Simulation summary

With r2SCAN+rVV10, we obtain for the (101) surface of C12H12Dy2N2O16 (P-1, no. 2) (top layer half a plane of H, then O, from the bulk band edges) (remark: 4f levels left out) a surface ionization potential (IP) of 7.04 eV.

Calculations on monoclinic Cu2SiS3 with r2SCAN meta-GGA yield an orientationally averaged effective hole mass (harmonic average) of 0.641 m_e.

With r2SCAN+U, we obtain for Gd3MoO7 (Pnma, no. 62) an enthalpy of formation of -3.31 eV atom⁻¹.

With MACE-MPA-0 (machine-learned potential), we obtain for YbHgSn (P63mc, no. 186) a wavenumber of the lowest-lying optical phonon at the Brillouin zone centre (negative if imaginary) of 58.21 cm⁻¹.

Calculations on RbRh(SO4)2 (C2/m, no. 12) with r2SCAN meta-GGA yield an enthalpy of formation of -1.49 eV atom⁻¹.

Calculations on Mg6CoMnO8 (P4/mmm) with r2SCAN+U yield an E_hull of 16 meV atom⁻¹ and a ρ of 4.20 g cm⁻³.

Calculations on β-Zr2N2S with HSE06 hybrid DFT yield an enthalpy of formation of -1.89 eV atom⁻¹.

With DFT (PBEsol), we obtain for Ti6In2N (P4/mmm, no. 123) a compression modulus of 138 GPa.

Calculations on LaY3O6 (C2, no. 5) with r2SCAN meta-GGA yield a barrier height for polarisation switching, upper bound of 166 meV atom⁻¹, an upper bound on the polar well depth of 153 meV atom⁻¹, an intrinsic coercive field E_c (upper bound) of 15433 MV/cm and an energy difference ΔE (non-polar reference minus polar structure) of 153 meV atom⁻¹.

With r2SCAN meta-GGA, we obtain for YScIn2O6 (R3, no. 146) an ε_s of 14.5.

Calculations on Li4OBr2 (I4/mmm) (+1% biaxial strain in the (110) plane) with DFT-LDA yield an effective mass of electrons of 0.42 m_e.

With r2SCAN+rVV10, we obtain for Nb3TeI7 (P3m1) an avg. Bader charge (Nb) of 1.24 e, an avg. Bader charge (Te) of -0.51 e and an avg. Bader charge (I) of -0.46 e.